Calculated properties

Formula, Symmetry, System, Method, Remark, Result
2H-MoSe2, "P63/mmc, hexagonal", Se vacancy, r2SCAN+rVV10 with HSE06 band edges, "The perfect crystal gains by a distortion that a defect or a carrier set off in another calculation, so it is probably unstable at 0 K, and these numbers are for the undistorted form", unpaired electrons (charge 0) 0.00; unpaired electrons (charge -1) 1
CuPt-ordered GaAs0.5P0.5, -, P interstitial, r2SCAN with HSE06 band edges, -, unpaired electrons (charge +1) 0.00; unpaired electrons (charge 0) 1; unpaired electrons (charge -1) 0.00